First-principles data

At the r2SCAN+U and HSE06 level, doubly ordered perovskite NaYNiWO<sub>6</sub> shows a maximum longitudinal piezoelectric coefficient e<sub>33</sub>* of 0.67 C/m², a maximum d<sub>33</sub> over all directions of 3.2 pC/N, a max. shear d coefficient of 6.8 pC/N, an absolute value of the hydrostatic piezoelectric charge coefficient of 3.1 pC/N, a longitudinal piezoelectric g constant maximised over direction of 23.5 mV m/N and a maximum k_t² of 1.3 %.
According to r2SCAN, MgZnTi2O6 (space group R3) has a maximum longitudinal piezoelectric coefficient e<sub>33</sub>* of 0.36 C/m², a maximum d<sub>33</sub> over all directions of 2.5 pC/N, a max. shear d coefficient of 4.8 pC/N, an absolute value of the hydrostatic piezoelectric charge coefficient of 0.8 pC/N, a longitudinal piezoelectric g constant maximised over direction of 12.7 mV m/N and a maximum k_t² of 0.2 %.
According to r2SCAN, KCd(CO<sub>3</sub>)F (space group #188) has a maximum longitudinal piezoelectric coefficient e<sub>33</sub>* of 0.15 C/m², a maximum d<sub>33</sub> over all directions of 3.9 pC/N, a max. shear d coefficient of 7.9 pC/N, an absolute value of the hydrostatic piezoelectric charge coefficient of 0.0 pC/N, a longitudinal piezoelectric g constant maximised over direction of 50.1 mV m/N and a maximum k_t² of 0.4 %.